First-principles data

| crystal | space group | method | result |
|---|---|---|---|
| tetragonal Bi₄Sr₈H₂O | I4/mmm | r2SCAN shifted to the HSE06 gap + SOC | n(E ⊥ c) at 589 nm 3.58; index of refraction along c at a wavelength of 589 nm 3.70 |
| monoclinic SnPbRb₂Br₆ | P2₁/c | r2SCAN shifted to the HSE06 gap + SOC | RI at 589 nm (along a) 2.35; refractive index at 589 nm for light polarized along b 2.41; RI (λ = 589 nm, ⊥ ab plane) 2.45 |
| orthorhombic HfRb₂S₃ | Cmcm | r2SCAN+rVV10 shifted to the HSE06 gap | RI at 589 nm (along a) 2.09; refractive index at 589 nm for light polarized along b 2.13; index of refraction along c at a wavelength of 589 nm 2.31 |
| monoclinic InAgBaSe₃ | P2₁/m | r2SCAN+rVV10 shifted to the HSE06 gap | refractive index at 589 nm for light polarized along b 3.03; refractive index at 589 nm in a direction 14° from the a axis 3.08; n (λ = 589 nm, E at 29° to c) 3.21 |